When EuIr4In2Ge4 (I-42m, no. 121) (at 300 K) is calculated with r2SCAN, the phonon frequency below which 50% of the heat is carried for a grain size of 100 nm is 50 cm^-1 and the phonon frequency below which 90% of the heat is carried for a grain size of 100 nm is 118 cm^-1.
When Nb21S8 (I4/m, no. 87) (at 300 K) is calculated with r2SCAN, the phonon frequency below which 50% of the heat is carried for a grain size of 100 nm is 95 cm^-1 and the phonon frequency below which 90% of the heat is carried for a grain size of 100 nm is 154 cm^-1.
When Rb2CuTaS4 (Fddd, no. 70) (at 300 K) is calculated with r²SCAN+rVV10, the phonon frequency below which 50% of the heat is carried for a grain size of 100 nm is 38 cm^-1 and the phonon frequency below which 90% of the heat is carried for a grain size of 100 nm is 102 cm^-1.
We ran r²SCAN+rVV10 on Sr5CaTe6 (C2/m, no. 12) (at 300 K) and found that its phonon frequency below which 50% of the heat is carried for a grain size of 100 nm is 61 cm^-1 and its phonon frequency below which 90% of the heat is carried for a grain size of 100 nm is 93 cm^-1.